DFT results

* Sc3Zn9Al2 in Immm: r2SCAN L* value 79, a* 0.00, CIELAB b* 4, metric chroma C*ab 4
* Y4Ni2C5 in Pmm2: r2SCAN L* value 71, a* -2, CIELAB b* 7, metric chroma C*ab 7